r2SCAN run on Nb2O5 in C2 finished: density = 4.46 g/cm³, energy above competing phases = 8 meV/atom, cohesive energy = 6.75 eV/atom; vs experiment: Nb2O5 (phase not stated): density = 4.55 g/cm³, cohesive energy = 6.85 eV per atom (atomization enthalpy at 298 K, from measured heats, thermochemical cycle)
r²SCAN+rVV10 run on Bi₃Cl₅O₁₀Te₄ in C2/m finished: electrons per atom (filled shells, Te 5p) = 1.9, band centre from the valence band top (filled shells, Te 5p) = -4.71 eV, electrons per atom (filled shells, Cl 3p) = 5.6, band centre from the valence band top (filled shells, Cl 3p) = -1.74 eV, electrons per atom (filled shells, O 2p) = 5.0, band centre from the valence band top (filled shells, O 2p) = -3.26 eV
r²SCAN+rVV10 run on silver(001)/zinc metatitanate (101̄4) (remark: this method failed a lab check: a work of adhesion's change between two substrates) finished: work of separation = 0.810 J/m², work of adhesion (at most twice the metal's surface energy) = 0.809 J/m², contact angle = 112 degrees
r2SCAN run on LaPd₁₀Pt₂ intermetallic in Fmmm finished: plasma frequency = 3.20 eV, rms Fermi velocity = 2.40 ×10⁵ m/s, resistivity times mean free path = 13.0 ×10⁻¹⁶ Ω m², lowest plasma frequency = 2.73 eV, highest plasma frequency = 3.88 eV, resistivity times mean free path along best axis = 8.98 ×10⁻¹⁶ Ω m²